Simulation summary

When Cr1 Mn2 N1 Sb1 (P4/mmm) is calculated with r2SCAN, the C11 is 167 GPa, the C12 is 58.5 GPa, the C13 is 48.6 GPa, the C33 is 178 GPa, the C44 is 47.7 GPa and the C66 is 54.3 GPa. When Ru5CuAl6 (Immm) is calculated with r2SCAN, the C11 is 368 GPa, the C12 is 132 GPa, the C13 is 114 GPa, the C22 is 320 GPa, the C23 is 149 GPa and the C33 is 360 GPa. When Cu2Sb2S5 (C2/m) is calculated with r²SCAN+rVV10, the C46 is -2.9 GPa. When K2H7P3O9 (P-1) is calculated with r2SCAN, the C44 is 9.8 GPa, the C55 is 11.4 GPa, the C66 is 6.6 GPa, the C14 is -0.6 GPa, the C15 is -2.2 GPa and the C16 is 1.8 GPa. We ran r²SCAN+rVV10 on C$_8$H$_{16}$FeN$_4$Na$_2$O$_4$S$_2$ (P2$_1$/c) and found that its C44 is 11.8 GPa, its C55 is 10.0 GPa, its C66 is 17.9 GPa, its C15 is 0.9 GPa, its C25 is 2.7 GPa and its C35 is 1.0 GPa. We ran r2SCAN on Cu2 O19 Rb2 Si8 (P2$_1$/m) and found that its C44 is 12.9 GPa, its C55 is 41.0 GPa, its C66 is 36.8 GPa, its C15 is -18.1 GPa, its C25 is 2.8 GPa and its C35 is -15.3 GPa. When B1 Pt3 (P222$_1$) is calculated with r2SCAN, the C11 is 333 GPa, the C12 is 176 GPa, the C13 is 263 GPa, the C22 is 344 GPa, the C23 is 176 GPa and the C33 is 342 GPa. We ran r2SCAN on Mn1 Ru2 Sc1 (P4/mmm) and found that its C11 is 296 GPa, its C12 is 96.3 GPa, its C13 is 119 GPa, its C33 is 254 GPa, its C44 is 97.0 GPa and its C66 is 71.4 GPa. We ran r²SCAN+rVV10 on Ca3Zn2Bi4 (C2/m) and found that its C46 is 5.4 GPa. We ran r²SCAN+rVV10 on C$_5$H$_{11}$N$_2$O$_5$P (P$\bar{1}$) and found that its C44 is 8.8 GPa, its C55 is 6.5 GPa, its C66 is 10.4 GPa, its C14 is 0.6 GPa, its C15 is -0.7 GPa and its C16 is -3.8 GPa. When Cu1 Ni1 P1 (P4/nmm) is calculated with r2SCAN, the C11 is 218 GPa, the C12 is 101 GPa, the C13 is 125 GPa, the C33 is 301 GPa, the C44 is 21.0 GPa and the C66 is 26.9 GPa. When Ca1 Hf2 O8 Te1 (Cmmm) is calculated with r2SCAN, the C11 is 436 GPa, the C12 is 18.5 GPa, the C13 is 137 GPa, the C22 is 366 GPa, the C23 is 108 GPa and the C33 is 385 GPa. When K3Ba2PaS6 (C2/m) is calculated with r²SCAN+rVV10, the C11 is 71.3 GPa, the C12 is 25.1 GPa, the C13 is 19.7 GPa, the C22 is 69.1 GPa, the C23 is 17.5 GPa and the C33 is 45.3 GPa. We ran r2SCAN on SrB2S4 (P21/c) and found that its C46 is -10.8 GPa. When Ni1 Rh4 Sb3 Sr2 (P$\bar{4}$m2) is calculated with r2SCAN, the C11 is 146 GPa, the C12 is 74.8 GPa, the C13 is 98.8 GPa, the C33 is 155 GPa, the C44 is 43.2 GPa and the C66 is 33.0 GPa. When Au1 Ba3 Zn1 (P2$_1$/m) is calculated with r2SCAN, the C11 is 25.8 GPa, the C12 is 8.8 GPa, the C13 is 12.3 GPa, the C22 is 33.4 GPa, the C23 is 10.2 GPa and the C33 is 18.2 GPa. When Fe6 La1 Si6 (P6/mmm) is calculated with r2SCAN, the C11 is 219 GPa, the C12 is 107 GPa, the C13 is 54.7 GPa, the C33 is 388 GPa and the C44 is 78.0 GPa. We ran r2SCAN on AlF3 (Cmcm) and found that its C11 is 192 GPa, its C12 is 44.4 GPa, its C13 is -23.2 GPa, its C22 is 166 GPa, its C23 is -44.5 GPa and its C33 is 159 GPa. When C$_4$H$_{12}$CaO$_{10}$ (P$\bar{1}$) is calculated with r²SCAN+rVV10, the C45 is -2.6 GPa, the C46 is 4.7 GPa and the C56 is -3.3 GPa. When ordered CdTe$_{0.75}$Se$_{0.25}$ (P$\bar{4}$3m) is calculated with r²SCAN+rVV10 and r²SCAN, the C11 is 55.9 GPa, the C12 is 40.0 GPa and the C44 is 19.5 GPa. We ran r²SCAN+rVV10 on As1 Ca1 Mg1 Sb1 Sr1 (Cmc2$_1$) and found that its C44 is 18.2 GPa, its C55 is 37.0 GPa and its C66 is 27.0 GPa. We ran r2SCAN on La2Ru2In3 (P-1) and found that its C45 is -1.0 GPa, its C46 is 2.3 GPa and its C56 is -3.9 GPa. When Ba1 Nb1 O6 Rh1 (C2) is calculated with r2SCAN, the C46 is 3.7 GPa. We ran r2SCAN on Cu3 Ga1 S4 (I$\bar{4}$2m) and found that its C11 is 105 GPa, its C12 is 81.1 GPa, its C13 is 76.8 GPa, its C33 is 115 GPa, its C44 is 39.4 GPa and its C66 is 40.1 GPa. When As4 Ca3 Pd2 Rh2 (P$\bar{3}$m1) is calculated with r2SCAN, the C11 is 158 GPa, the C12 is 101 GPa, the C13 is 45.7 GPa, the C33 is 98.1 GPa, the C44 is 33.5 GPa and the C14 is 4.5 GPa. When Pd3 S8 (R$\bar{3}$) is calculated with r2SCAN, the C11 is 106 GPa, the C12 is 68.4 GPa, the C13 is 54.0 GPa, the C33 is 116 GPa, the C44 is 24.5 GPa and the C14 is -10.0 GPa. We ran r2SCAN on Ga5 Rh2 (C2/c) and found that its C46 is 13.5 GPa. When SrLa2TiN4 (Cmcm) is calculated with r2SCAN, the C44 is 22.5 GPa, the C55 is 61.1 GPa and the C66 is 24.5 GPa. When BaMg9Ag3 (C2/m) is calculated with r2SCAN, the C44 is 34.1 GPa, the C55 is 14.9 GPa, the C66 is 12.6 GPa, the C15 is -2.1 GPa, the C25 is -3.7 GPa and the C35 is 0.0 GPa. We ran r²SCAN+U on Fe1 O14 P4 V1 (P1) and found that its C45 is 19.2 GPa, its C46 is -1.4 GPa and its C56 is -0.9 GPa. We ran r2SCAN on Sr2YZrO6 (P21/c) and found that its C46 is 3.9 GPa. We ran r2SCAN on Cu1 Ge1 Nd3 S7 (P6$_3$) and found that its C11 is 124 GPa, its C12 is 40.7 GPa, its C13 is 50.9 GPa, its C33 is 95.8 GPa and its C44 is 37.4 GPa.